Calculated properties

TiCoAl [Cmcm, #63], (001) facet, 6.0 Å slab / DFT-r2SCAN / DOS within ~0.2 eV of E$_{F}$: 0.774 states/eV per atom
CdInAsS [R3m, #160], uniaxially strained by +0.75% along [0001] / DFT-HSE06 / average transverse strain: -0.188 %
ZrMoN$_{2}$ [Pnma, #62] / DFT-r2SCAN / avg. Bader vol. (Zr): 10.7 Å³ / avg. Bader vol. (Mo): 12.3 Å³ / avg. Bader vol. (N): 10.6 Å³
m-ZrO$_{2}$, Ga-vacancy pair (Ga$_{\mathrm{Zr}}$–V$_{\mathrm{O}}$) / DFT-HSE06 (remark: shallow levels aren't counted) / max. stable charge state: 2 e / minimum stable charge: -3 e
FeAsS [P21/c], holes / r2SCAN + spin-orbit coupling (remark: The undoped crystal's own electrons and holes change the coefficient by 10 μV/K or more up to 10¹⁸ per cm³ at 600 K and up to 10²⁰ at 900 K, and the second set's often at heavier doping and lower temperature too. Those values, of which some even have their sign reversed, hang on the gap, and on giving electrons and holes the same relaxation time. r2SCAN usually makes a gap too narrow) / thermopower S with 1e+18 carriers/cm³ at 600 K: 622 μV/K / thermopower S with 1e+19 carriers/cm³ at 600 K: 623 μV/K / thermopower S with 1e+20 carriers/cm³ at 600 K: 428 μV/K / thermopower S with 1e+21 carriers/cm³ at 600 K: 231 μV/K
TiCoNiRh [Pmmm] / r2SCAN + spin-orbit coupling / m$_{L}$(Ti) with spins along the a direction: -0.003 μ_B / m$_{L}$(Co) with spins along the a direction: 0.072 μ_B / m$_{L}$(Ni) with spins along the a direction: 0.008 μ_B
film of cubic CdS(110) on PbFCl-type LaSF(001) / r2SCAN+rVV10 / work of interfacial separation: 0.75 J/m² / closest atomic contact across the interface: 2.61 Å / interface dipole: 0.30 eV
Y$_{8}$Pd [P$\bar{6}$2m, #189] / MACE-MPA-0 (machine-learned potential) / atomic volume: 30 Å^3/atom
Co$_{4}$SbTe$_{3}$ [P6$_{3}$/mmc, #194] / DFT-r2SCAN / calculated density: 8.30 g/cm³ / energy above the convex hull of competing phases: 97 meV/atom / E$_{coh}$: 3.57 eV atom⁻¹ / D(E$_{F}$): 0.34 per eV per atom
CaPdPtGa5 [Imm2] / DFT-r2SCAN / real part ε$_{1}$ of the complex permittivity for 633 nm light: -13 / ε$_{2}$ at 633 nm: 27
SbNTe [P2$_{1}$/c, #14] / HLE17 (remark: doubtful) / directionally averaged hole effective mass (harmonic mean): 0.337 m₀
Hf4RhIn [P4/mmm] / DFT-r2SCAN / avg. Bader vol. (Hf): 18.5 Å³ / avg. Bader vol. (Rh): 22.4 Å³ / avg. Bader vol. (In): 25.9 Å³
V$_{6}$Mo [R$\bar{3}$, #148] / DFT-HSE06 (remark: doubtful: it includes the strain energy of another functional's geometry) / formation enthalpy: 0.0 eV atom⁻¹
CaZnGe$_{2}$N$_{4}$ [I$\bar{4}$, #82] / DFT-r2SCAN / first-neighbor distance r(Ge–N): 1.85 Å / first-neighbor distance r(Zn–N): 2.12 Å / first-neighbor distance r(Ca–N): 2.31 Å
GdPd [Cmcm] / RPBE / formation enthalpy: -0.9 eV atom⁻¹; vs measured: formation enthalpy -165 kJ/mol (298 K, high temperature calorimetry)
TiSb(PO4)3 [R3c] / DFT-r2SCAN / formation enthalpy: -2.4 eV atom⁻¹